Simulation summary

La2PdSn3 in Pmm2, 119Sn Mössbauer spectrum / r²SCAN / site-averaged isomer shift δ_IS (CaSnO3 or SnO2 reference) 1.87 mm/s
MgZr3N in Cmcm / r²SCAN / atomic volume 18.7 A^3/atom
TiAu2Zn(100) surface in Fm-3m, outermost layer 2 Au, subsurface TiZn / r²SCAN / workfunction 4.91 eV
LaIrGeSi in Cmcm / r²SCAN / atomic volume 20.1 A^3/atom
Cu2CdSiSe2S2 in C2, Sm_Cd / r²SCAN with HSE06 band edges (remark: 4f levels left out) / (+/0) thermodynamic transition level above the valence band edge 1.84 eV / (+/0) thermodynamic transition level below the conduction band edge 0.02 eV
glassy Zr-Al (27 at.% Al, balance Zr) / r²SCAN (remark: a learned potential made the glass; this method failed its lab check) / κ_tot at 100 K 1.83 W m⁻¹ K⁻¹ / κ_tot at 150 K 2.58 W m⁻¹ K⁻¹ / κ_tot at 200 K 3.29 W m⁻¹ K⁻¹ / κ_tot at 250 K 4.00 W m⁻¹ K⁻¹ / κ_tot at 400 K 6.15 W m⁻¹ K⁻¹ / κ_tot at 500 K 7.61 W m⁻¹ K⁻¹
Ti4MnN2 in Cmcm / r²SCAN / magnitude of C_Q(N) 0.146 MHz / highest N NQR frequency 0.142 MHz
AgCuZnSnSe4 in I-4, N_Se / HSE06 / (0/−) thermodynamic transition level above the valence band edge 0.11 eV / (0/−) thermodynamic transition level below the conduction band edge 0.68 eV
K2Sc2NpSe6 in C2/m / r²SCAN+rVV10 / energy above the ground-state hull 8 meV/atom / E_coh 4.67 eV atom⁻¹ / calculated density 4.60 g/cm3 / ΔE_f with SOC -1.812 eV atom⁻¹
CaHfPb2O6 in F-43m / HSE06+BSE / median optical transition energy E_med 6.497 eV
V5Ge in Cmmm / r²SCAN / rigidity modulus 73.2 GPa / Young's modulus of elasticity 194 GPa / Poisson's ratio ν 0.33 / calculated density 6.77 g/cm3 / incompressibility K 186 GPa / universal anisotropy index A^U 0.35
RaCaGdBiO6 in C2/c / r²SCAN / number of electrons in occupied 5d states per Gd atom 1.3 / mean energy of the filled gadolinium 5d states measured from the valence band edge -2.16 eV / number of electrons in occupied 4f states per Gd atom 7.1 / mean energy of the filled gadolinium 4f states measured from the valence band edge -1.93 eV / number of electrons in occupied 6s states per Bi atom 1.0 / mean energy of the filled bismuth 6s states measured from the valence band edge -8.22 eV